Calculated properties

crystal, symmetry, case, method, result
Ga2TeSe, "R3m, No. 160", "two-dimensional structure, thickness 1 layer", DFT (LDA), cleavage energy 0.2 J/m²
NiCeGe, "F-43m, No. 216", -, DFT (r2SCAN), total magnetic moment per atom 0.0 μB per atom
film of TiN 2 nm thick with zirconium segregated at its Σ5(210) grain boundaries, -, -, "VASP (PBEsol), unrelaxed", Cu solution energy 0.0020 eV; Cu migration barrier 0.978 eV; grain-boundary energy γ_GB 2.16 J/m²
Ti2HfC3, "I4/mmm, No. 139", -, DFT (PBEsol), DOS within ~0.2 eV of E_F 0.140 states/eV per atom; G_H 184.0 GPa; Young's modulus (Voigt–Reuss–Hill average) 444.7 GPa; second-order elastic constant C11 496.4 GPa; second-order elastic constant C12 150.4 GPa; second-order elastic constant C13 112.2 GPa
HgZnI4, I-4, -, vdW-DF-cx, total magnetic moment per atom 0.0 μB per atom
double perovskite BiLuBa2O6, -, -, r2SCAN+rVV10, mass density 8.10 g/cm^3; formation energy with respect to competing phases -99 meV/atom; E_coh per atom 5.58 eV atom⁻¹
AuGa2, Fm-3m, +2.4% uniaxial strain along [001], CHGNet 0.3.0 (machine-learned potential), wavenumber of the lowest-lying optical phonon at the Brillouin zone centre (negative if imaginary) 42.70 1/cm
BaSn(BO3)2, R-3, -, DFT (r2SCAN), optical permittivity ε_opt 3.05